Simulation summary

At the DFT (r2SCAN) level, In₂LaYZn₂ (space group P3̄m1) shows a principal component of the electric field gradient at the lanthanum site of -4.58 ×10²¹ V/m², an EFG asymmetry parameter η at the La site of 0.00, a size of the La NMR quadrupolar coupling CQ of 22.8 MHz, a highest-frequency La NQR line of 4.89 MHz, a principal component of the electric field gradient at the yttrium site of -2.13 ×10²¹ V/m² and an EFG asymmetry parameter η at the Y site of 0.00.
According to r2SCAN+rVV10, Ag₂CdS₂Se₂Sn (space group Fmm2) has a principal component of the electric field gradient at the selenium site of 27.6 ×10²¹ V/m², an EFG asymmetry parameter η at the Se site of 0.61, a principal component of the electric field gradient at the sulfur site of 10.6 ×10²¹ V/m², an EFG asymmetry parameter η at the S site of 0.27, a size of the S NMR quadrupolar coupling CQ of 17.8 MHz and a highest-frequency S NQR line of 9.00 MHz.
At the DFT (r2SCAN) level, Sc4Rh2PdAg (space group R-3m) shows a principal component of the electric field gradient at the silver site of -0.67 ×10²¹ V/m² and an EFG asymmetry parameter η at the Ag site of 0.00.
According to r2SCAN+rVV10, SSe₂Sr₃ (space group P3̄m1) has a principal component of the electric field gradient at the selenium site of 0.84 ×10²¹ V/m², an EFG asymmetry parameter η at the Se site of 0.00, a principal component of the electric field gradient at the sulfur site of -0.68 ×10²¹ V/m², an EFG asymmetry parameter η at the S site of 0.00, a size of the S NMR quadrupolar coupling CQ of 1.15 MHz and a highest-frequency S NQR line of 0.574 MHz.
According to r2SCAN+U+rVV10, Mn(N₂H₅)Cl₃·2H₂O (space group P2₁/c) has a principal component of the electric field gradient at the manganese site of 0.72 ×10²¹ V/m², an EFG asymmetry parameter η at the Mn site of 0.72, a size of the Mn NMR quadrupolar coupling CQ of 5.76 MHz and a highest-frequency Mn NQR line of 1.59 MHz.
At the DFT (r2SCAN) level, K6TeO6 (space group R-3) shows a principal component of the electric field gradient at the potassium site of -5.71 ×10²¹ V/m², an EFG asymmetry parameter η at the K site of 0.70, a size of the K NMR quadrupolar coupling CQ of 8.33 MHz, a highest-frequency K NQR line of 4.49 MHz, a principal component of the electric field gradient at the tellurium site of 0.21 ×10²¹ V/m² and an EFG asymmetry parameter η at the Te site of 0.00.
At the r2SCAN+rVV10 level, C26H32N6NiO8 (space group P-1) shows a principal component of the electric field gradient at the nickel site of 5.83 ×10²¹ V/m², an EFG asymmetry parameter η at the Ni site of 0.69, a size of the Ni NMR quadrupolar coupling CQ of 22.8 MHz and a highest-frequency Ni NQR line of 12.3 MHz.
At the DFT (r2SCAN) level, Nd₂O₄SeSi (space group Pbcm) shows a principal component of the electric field gradient at the silicon site of 2.15 ×10²¹ V/m², an EFG asymmetry parameter η at the Si site of 0.13, a principal component of the electric field gradient at the selenium site of 3.32 ×10²¹ V/m² and an EFG asymmetry parameter η at the Se site of 0.45.
According to DFT (r2SCAN), Li₂S₄SiSr (space group I4̄2m) has a principal component of the electric field gradient at the lithium site of 0.188 ×10²¹ V/m², an EFG asymmetry parameter η at the Li site of 0.00, a size of the Li NMR quadrupolar coupling CQ of 0.181 MHz, a highest-frequency Li NQR line of 0.091 MHz, a principal component of the electric field gradient at the strontium site of -1.06 ×10²¹ V/m² and an EFG asymmetry parameter η at the Sr site of 0.00.
According to r2SCAN+rVV10, NaTlCaCl4 (space group Imma) has a principal component of the electric field gradient at the sodium site of -0.71 ×10²¹ V/m², an EFG asymmetry parameter η at the Na site of 0.90, a size of the Na NMR quadrupolar coupling CQ of 1.79 MHz, a highest-frequency Na NQR line of 1.01 MHz, a principal component of the electric field gradient at the thallium site of 3.68 ×10²¹ V/m² and an EFG asymmetry parameter η at the Tl site of 0.40.
According to DFT (r2SCAN), As₄HfPd₄TiZr (space group Pm) has a principal component of the electric field gradient at the hafnium site of -7.72 ×10²¹ V/m², an EFG asymmetry parameter η at the Hf site of 0.04, a size of the Hf NMR quadrupolar coupling CQ of 629 MHz, a highest-frequency Hf NQR line of 135 MHz, a principal component of the electric field gradient at the zirconium site of -3.37 ×10²¹ V/m² and an EFG asymmetry parameter η at the Zr site of 0.01.
At the r2SCAN+U level, Cr₃O₉Sc (space group Cc) shows a principal component of the electric field gradient at the scandium site of -1.04 ×10²¹ V/m², an EFG asymmetry parameter η at the Sc site of 0.96, a size of the Sc NMR quadrupolar coupling CQ of 5.53 MHz and a highest-frequency Sc NQR line of 1.07 MHz.
At the r2SCAN+rVV10 level, Br₅LiTlY (space group C2/c) shows a principal component of the electric field gradient at the lithium site of 0.029 ×10²¹ V/m², an EFG asymmetry parameter η at the Li site of 0.96, a size of the Li NMR quadrupolar coupling CQ of 0.028 MHz, a highest-frequency Li NQR line of 0.016 MHz, a principal component of the electric field gradient at the thallium site of 13.6 ×10²¹ V/m² and an EFG asymmetry parameter η at the Tl site of 0.57.
According to r2SCAN+U, Sr₂Cr₂F₁₀·H₂O (space group Cmce) has a principal component of the electric field gradient at the oxygen site of -13.4 ×10²¹ V/m², an EFG asymmetry parameter η at the O site of 0.60, a size of the O NMR quadrupolar coupling CQ of 8.29 MHz, a highest-frequency O NQR line of 2.34 MHz, a principal component of the electric field gradient at the hydrogen site of 3.22 ×10²¹ V/m² and an EFG asymmetry parameter η at the H site of 0.14.
At the DFT (r2SCAN) level, Ag₁₂Al₅Ba₂ (space group R3̄m) shows a principal component of the electric field gradient at the barium site of 8.39 ×10²¹ V/m², an EFG asymmetry parameter η at the Ba site of 0.00, a size of the Ba NMR quadrupolar coupling CQ of 47.9 MHz and a highest-frequency Ba NQR line of 23.9 MHz.
According to DFT (r2SCAN), CeScSi₃ (space group Cmcm) has a principal component of the electric field gradient at the scandium site of -1.01 ×10²¹ V/m², an EFG asymmetry parameter η at the Sc site of 0.24, a size of the Sc NMR quadrupolar coupling CQ of 5.36 MHz and a highest-frequency Sc NQR line of 1.14 MHz.
According to r2SCAN+U, MgO₁₂V₅ (space group P1) has a principal component of the electric field gradient at the magnesium site of 1.05 ×10²¹ V/m², an EFG asymmetry parameter η at the Mg site of 0.94, a size of the Mg NMR quadrupolar coupling CQ of 5.05 MHz and a highest-frequency Mg NQR line of 1.35 MHz.
At the DFT (r2SCAN) level, TaCoGe (space group Pnma) shows a principal component of the electric field gradient at the tantalum site of -12.6 ×10²¹ V/m², an EFG asymmetry parameter η at the Ta site of 0.65, a size of the Ta NMR quadrupolar coupling CQ of 967 MHz, a highest-frequency Ta NQR line of 198 MHz, a principal component of the electric field gradient at the cobalt site of 1.98 ×10²¹ V/m² and an EFG asymmetry parameter η at the Co site of 0.34.
At the r2SCAN+rVV10 level, BaYCuTeSe2 (space group Cmcm) shows a principal component of the electric field gradient at the selenium site of 9.18 ×10²¹ V/m² and an EFG asymmetry parameter η at the Se site of 0.26.
At the DFT (r2SCAN) level, B₁₂BaCa (space group Fm3̄m) shows a principal component of the electric field gradient at the barium site of 0.00 ×10²¹ V/m², a principal component of the electric field gradient at the calcium site of 0.00 ×10²¹ V/m², a principal component of the electric field gradient at the boron site of -1.07 ×10²¹ V/m², an EFG asymmetry parameter η at the B site of 0.07, a size of the B NMR quadrupolar coupling CQ of 1.05 MHz and a highest-frequency B NQR line of 0.526 MHz.
At the DFT (r2SCAN) level, Y2Au4Zn3 (space group Cmce) shows a principal component of the electric field gradient at the yttrium site of 2.24 ×10²¹ V/m² and an EFG asymmetry parameter η at the Y site of 0.06.
At the DFT (r2SCAN) level, Ga₃In₄Sn (space group Pc) shows a principal component of the electric field gradient at the tin site of -2.45 ×10²¹ V/m² and an EFG asymmetry parameter η at the Sn site of 0.90.
According to DFT (r2SCAN), Au₂BaGe₂Y (space group P3̄m1) has a principal component of the electric field gradient at the barium site of -4.90 ×10²¹ V/m², an EFG asymmetry parameter η at the Ba site of 0.00, a size of the Ba NMR quadrupolar coupling CQ of 27.9 MHz, a highest-frequency Ba NQR line of 14.0 MHz, a principal component of the electric field gradient at the yttrium site of 3.56 ×10²¹ V/m² and an EFG asymmetry parameter η at the Y site of 0.00.
According to DFT (r2SCAN), C₂GaHf₄ (space group Cmcm) has a principal component of the electric field gradient at the gallium site of 3.65 ×10²¹ V/m², an EFG asymmetry parameter η at the Ga site of 0.02, a size of the Ga NMR quadrupolar coupling CQ of 15.1 MHz, a highest-frequency Ga NQR line of 7.56 MHz, a principal component of the electric field gradient at the carbon site of -0.36 ×10²¹ V/m² and an EFG asymmetry parameter η at the C site of 0.75.